Computed values

At the r²SCAN level, SmAgAs2 [Pnma] shows a mean Sm Bader volume of 18.4 Å3, a mean Ag Bader volume of 17.9 Å3 and a mean As Bader volume of 24.5 Å3. According to r²SCAN, Sc$_5$Rh$_4$Ga intermetallic [P4/mmm] has a mean Sc Bader volume of 10.4 Å3, a mean Rh Bader volume of 23.5 Å3 and a mean Ga Bader volume of 23.6 Å3. According to r2SCAN+rVV10, Li2CdSnBr6 [R3] has a mean Li Bader volume of 3.9 Å3, a mean Cd Bader volume of 17.4 Å3, a mean Sn Bader volume of 23.5 Å3 and a mean Br Bader volume of 36.7 Å3. According to r²SCAN, Ta$_7$Mo intermetallic [Cmmm] has a mean Ta Bader volume of 17.6 Å3 and a mean Mo Bader volume of 18.2 Å3. According to r²SCAN, TiPtSi (titanium platinum silicide) [F$\bar{4}$3m] has a mean Ti Bader volume of 9.9 Å3, a mean Pt Bader volume of 24.8 Å3 and a mean Si Bader volume of 15.8 Å3. At the r²SCAN level, La2AgAuGe2 [P3m1] shows a mean La Bader volume of 22.5 Å3, a mean Ag Bader volume of 23.1 Å3, a mean Au Bader volume of 26.5 Å3 and a mean Ge Bader volume of 24.7 Å3. According to r²SCAN, Sr$_2$Ir$_2$In$_3$Sn intermetallic [Cm] has a mean Sr Bader volume of 19.4 Å3, a mean Ir Bader volume of 27.7 Å3, a mean In Bader volume of 24.8 Å3 and a mean Sn Bader volume of 26.0 Å3. According to r²SCAN, FeCo3 [Imma] has a mean Fe Bader volume of 10.7 Å3 and a mean Co Bader volume of 11.3 Å3. At the r²SCAN level, SrAuIn$_4$ intermetallic [Cmcm] shows a mean Sr Bader volume of 20.2 Å3, a mean Au Bader volume of 27.1 Å3 and a mean In Bader volume of 26.6 Å3. According to r2SCAN+rVV10, C$_{20}$H$_{14}$I$_2$N$_4$O$_2$ [P$\bar{1}$] has a mean C Bader volume of 11.1 Å3, a mean H Bader volume of 6.0 Å3, a mean O Bader volume of 18.2 Å3, a mean N Bader volume of 14.7 Å3 and a mean I Bader volume of 40.1 Å3. At the r²SCAN level, Cu$_2$AuAlSe$_4$ (copper gold aluminum selenide) [I$\bar{4}$2m] shows a mean Cu Bader volume of 14.6 Å3, a mean Au Bader volume of 25.2 Å3, a mean Al Bader volume of 6.5 Å3 and a mean Se Bader volume of 29.1 Å3. At the r²SCAN level, Mn$_{22}$AlC$_6$ (manganese aluminum carbide) [Fm$\bar{3}$m] shows a mean Mn Bader volume of 11.0 Å3, a mean Al Bader volume of 7.6 Å3 and a mean C Bader volume of 9.7 Å3. According to r²SCAN, Ra$_2$AcSbO$_6$ [R$\bar{3}$] has a mean Ra Bader volume of 27.3 Å3, a mean Ac Bader volume of 20.2 Å3, a mean Sb Bader volume of 9.0 Å3 and a mean O Bader volume of 14.9 Å3. At the r²SCAN level, Ba$_2$AgGa$_4$Si$_3$ (barium silver gallium silicide) [P$\bar{4}$m2] shows a mean Ba Bader volume of 25.4 Å3, a mean Ag Bader volume of 22.6 Å3, a mean Ga Bader volume of 19.1 Å3 and a mean Si Bader volume of 23.2 Å3. At the r²SCAN level, Cs$_5$Rb$_2$Au$_5$ intermetallic [C2/m] shows a mean Cs Bader volume of 45.7 Å3, a mean Rb Bader volume of 38.5 Å3 and a mean Au Bader volume of 56.8 Å3. According to r²SCAN, Ni$_5$Zn$_2$As (nickel zinc arsenide) [I4/mmm] has a mean Ni Bader volume of 11.0 Å3, a mean Zn Bader volume of 11.1 Å3 and a mean As Bader volume of 14.1 Å3. According to r²SCAN, Gd3Mg3Hg2Zn [P-62m] has a mean Gd Bader volume of 21.2 Å3, a mean Mg Bader volume of 9.7 Å3, a mean Hg Bader volume of 41.8 Å3 and a mean Zn Bader volume of 43.0 Å3. At the r²SCAN level, Ti4IrZn [C2/m] shows a mean Ir Bader volume of 24.2 Å3 and a mean Zn Bader volume of 18.0 Å3. According to r²SCAN, Ca$_6$PdO$_8$ (calcium palladium oxide) [Fm$\bar{3}$m] has a mean Ca Bader volume of 11.8 Å3, a mean Pd Bader volume of 11.6 Å3 and a mean O Bader volume of 15.8 Å3. According to r2SCAN+rVV10, K$_4$InBr$_4$Cl [I4/m] has a mean K Bader volume of 21.8 Å3, a mean In Bader volume of 32.3 Å3, a mean Br Bader volume of 45.9 Å3 and a mean Cl Bader volume of 38.6 Å3. According to r²SCAN, Mg$_6$AgZn intermetallic [I4/mmm] has a mean Mg Bader volume of 15.1 Å3, a mean Ag Bader volume of 37.6 Å3 and a mean Zn Bader volume of 32.4 Å3. According to r²SCAN, CuAu6 [R-3m] has a mean Cu Bader volume of 11.7 Å3 and a mean Au Bader volume of 17.7 Å3. According to r2SCAN+rVV10, C18H12CuS12 [P-1] has a mean Cu Bader volume of 13.8 Å3, a mean C Bader volume of 9.3 Å3, a mean H Bader volume of 6.0 Å3 and a mean S Bader volume of 23.5 Å3. At the r²SCAN level, RbAcHgO$_3$ (rubidium actinium mercury oxide) [P2$_1$/m] shows a mean Rb Bader volume of 27.4 Å3, a mean Hg Bader volume of 32.4 Å3, a mean Ac Bader volume of 23.3 Å3 and a mean O Bader volume of 18.3 Å3.